Calculated properties

At the r2SCAN level, Ag4Au2Ba3 (No. 12) shows an interband ε2 (0.5 eV) of 30, an interband ε2 (0.75 eV) of 24, an interband ε2 (1 eV) of 13, an interband ε2 (1.25 eV) of 15, an interband ε2 (1.5 eV) of 19 and an interband ε2 (2 eV) of 13.
According to r2SCAN, Pd2CuAu3 (Cmmm) has a unscreened plasma energy of free electrons of 6.23 eV, a least unscreened plasma energy over polarisations of 5.67 eV, a plasmonic quality −ε1/ε2 at 633 nm of 0.55, a sunlight absorbed by an opaque piece of 33 %, a daylight through a 10 nm film of 31 % and a width of hyperbolic range of 0.00 eV.
According to r2SCAN, Ca2Ni3PdSb4 (P-4m2) has an interband ε2 (0.5 eV) of 65, an interband ε2 (0.75 eV) of 41, an interband ε2 (1 eV) of 28, an interband ε2 (1.25 eV) of 20, an interband ε2 (1.5 eV) of 13 and an interband ε2 (2 eV) of 8.6.
At the r2SCAN level, S2Se2V3 (No. 12) shows a nearest neighbours (V–S) of 2.37 Å and a nearest neighbours (V–Se) of 2.58 Å.
According to r²SCAN+SOC, As2BaSr (No. 189) (remark: The undoped crystal's own electrons and holes change the coefficient by 10 μV/K or more up to 10¹⁸ per cm³ at 600 K and up to 10¹⁹ at 900 K, and the second set's often at heavier doping and lower temperature too. Those values, of which some even have their sign reversed, hang on the gap, and on giving electrons and holes the same relaxation time. r2SCAN usually makes a gap too narrow. HSE06 gives these bands a gap of 0.82 eV) has a undoped conductivity over relaxation time (300 K) of 8.3e-05 ×10¹⁸ per Ω m s, a undoped conductivity over relaxation time (600 K) of 0.039 ×10¹⁸ per Ω m s and a undoped conductivity over relaxation time (900 K) of 0.44 ×10¹⁸ per Ω m s.
At the r2SCAN level, InLa3Mg2 (No. 65) (remark: metallic, and in good metals electrons carry most of the heat) shows an electronic thermal conductivity by Wiedemann Franz at 300 K of 5.9 W/(m K), a bulk over shear modulus of 1.83, a longitudinal sound speed of 3.60 km/s, a transverse sound speed of 2.02 km/s, a mean sound speed of 2.25 km/s, a Debye temperature of 213 K and a minimum lattice thermal conductivity of 0.43 W/(m K).
According to r2SCAN, C2SSbTi4 (No. 187) has a width of hyperbolic range of 0.00 eV and a mean interband ε2 from 800 to 2500 nm of 36.
According to r2SCAN, CoIr2Rh (No. 12) has a bulk modulus of 300 GPa.
According to r²SCAN+rVV10, AgRbSe (No. 187) has an energy above hull of 9 meV/atom, a cohesive energy of 3.03 eV/atom and a density of 5.20 g/cm³.
At the r2SCAN level, Ac2TcO5 (I4/m) shows a mean Bader basin volume (Ac) of 21.5 Å³, a mean Bader basin volume (Tc) of 12.7 Å³ and a mean Bader basin volume (O) of 14.8 Å³.
At the HSEsol level, Hf2OTi2 (No. 123) shows a computed band gap of 0.00 eV.
At the r2SCAN level, As2CdO7Sr (No. 2) shows a computed least direct gap of 3.52 eV.
At the r²SCAN+rVV10 shifted to the HSE06 gap level, Br2Cl4TeTl2 (No. 87) shows a refractive index at 589 nm (across c) of 2.38 and a refractive index at 589 nm (along c) of 2.59.
According to r2SCAN, La2Ru (Pnma) has a density of 7.52 g/cm³, an energy above competing phases of -31 meV/atom, a cohesive energy of 5.04 eV/atom and a states at Fermi level of 0.61 per eV per atom.
At the LDA level, Be2SeTe (No. 122) shows an elastic constant C13 of 49.63 GPa, an elastic constant C33 of 120.8 GPa, an elastic constant C44 of 61.54 GPa, a Poisson's ratio (Hill average) of 0.225, a longitudinal speed of sound in a polycrystal of 5.300 km/s and a transverse speed of sound in a polycrystal of 3.158 km/s.
At the r2SCAN level, La6NbNi (No. 74) shows a largest atomic moment of 0.12 μB, a magnetisation of 0.01 T, a size of the spin polarisation at Fermi level of 3 % and a lead of parallel spins over the best other order of 41 meV per magnetic atom.
According to r2SCAN, Gd2CuO4 (gadolinium cuprate) (No. 64) has a nearest neighbours (Cu–O) of 1.95 Å and a nearest neighbours (Gd–O) of 2.25 Å.
At the r2SCAN level, CrMoV2 (No. 216) (+3% biaxial (001) strain at constant perpendicular cell length) shows a density of states within about 0.2 eV of the Fermi level of 0.978 states/eV per atom, a mean Fermi velocity of 4.451 10⁵ m/s, an energy relative to the unstrained cell of 36.65 meV/atom and a mean in-plane stress, positive in tension of 13.83 GPa.
According to HSE06, Li vacancy in Li5La5Si4N12 (P-4b2) (site 8i at 0.12 0.29 0.14) (remark: further charges may be stable) has a transition level above valence band (0/-1) of 0.44 eV and a transition level below conduction band (0/-1) of 3.10 eV.
At the HSE06 level, YRhBC (P4/nmm) shows a density of states within about 0.2 eV of the Fermi level of 0.299 states/eV per atom, a shear modulus (Hill average) of 69.21 GPa, a Young's modulus (Hill average) of 184.0 GPa, an elastic constant C11 of 256.4 GPa, an elastic constant C12 of 136.5 GPa and an elastic constant C13 of 129.6 GPa.
According to vdW-DF2, Ba2ZnCd (P4/mmm) has a volume of 37.6 Å³ per atom.
At the PBEsol level, the (10-14) facet of B36RhSc8Ti9 (No. 166) shows a surface energy of 3.29 J/m².
At the LDA level, Li3N (lithium nitride) (No. 221) shows a lowest optical phonon at the zone centre (negative if imaginary) of 258.8 cm⁻¹.
At the r2SCAN level, AlFeMn2 (No. 44) shows a states at the Fermi level of 0.42 per eV per atom.